Computed values

Crystal, Symmetry, Functional, Colour CIELAB (L*), Colour CIELAB (a*), Colour CIELAB (b*), Colour CIELAB (C*)
LaZn₂Ge₂, P4/nmm, r2SCAN, 81, 0.00, 1, 1
SrPd5Sn3, Cmcm, r2SCAN, 81, 0.00, 6, 6
Ru₂HfIn, P4/mmm, r2SCAN, 75, -3, 2, 4
HfPdAuGa, F4̄3m, r2SCAN, 79, 1, 19, 19
SrRhGa3, P63/mmc, r2SCAN, 76, 9, 3, 10
Ca₂Pd₃CuAl₄, P4̄m2, r2SCAN, 88, -3, 4, 5
Sc₂Rh₅ZnGe₂, P4/mbm, r2SCAN, 79, 1, 7, 7
La₂MgPd₃Al₄, P4̄m2, r2SCAN, 79, -1, 4, 4
Ca6In2N, Fm-3m, r2SCAN, 74, 0.00, 7, 7
LaScAgAl, F4̄3m, r2SCAN, 72, 5, -6, 8
Y₄AuGa₃, Pmm2, r2SCAN, 75, -1, 13, 13
La5Mg, P-62m, r2SCAN, 89, -1, 3, 4
La₄Al₅Br₂, Cmmm, r2SCAN, 73, -3, 6, 7
ZrMnSn, P6₃/mmc, r2SCAN, 74, 1, 0.00, 1
Pt₃CuB, C2/m, r2SCAN, 81, -1, 10, 10
PaSc2Co2, Immm, r2SCAN, 81, -4, 5, 6
CaCu₂Zn, P6₃/mmc, r2SCAN, 86, 6, 7, 9
Pt2CrAl, P4/mmm, r2SCAN, 82, -4, 5, 7
Ti₂NiGa₃, Pmm2, r2SCAN, 74, 2, 0.00, 2
Cu₂Au₂Zn₇, C2/m, r2SCAN, 85, 2, -2, 3
Ba₂AlSbAs, P2₁/m, r2SCAN+rVV10, 61, 0.00, -5, 5
Ba₂Pt₂Sn, C2/c, r2SCAN, 77, -4, 10, 11
Y2ScRu, Pnma, r2SCAN, 77, 0.00, -2, 2
TiW, Pmmn, r2SCAN, 77, 1, 2, 2
Cu₆AlSi, Pmm2, r2SCAN, 75, 27, 2, 27
MgPdAl, Pnma, r2SCAN, 86, -5, 18, 19
Ni₅Ga₃, Cmmm, r2SCAN, 81, 0.00, 11, 11
LaPtGa₂Ge, I4mm, r2SCAN, 79, 0.00, 3, 3
YMgPd4, F-43m, r2SCAN, 83, -6, 8, 10
Ba3Rh8B6, Fmmm, r2SCAN, 73, 2, 4, 5
Ti₂SbS₆, C2/m, r2SCAN+rVV10, 61, 3, 5, 6
YCu₄Al, Cmmm, r2SCAN, 83, 2, 22, 22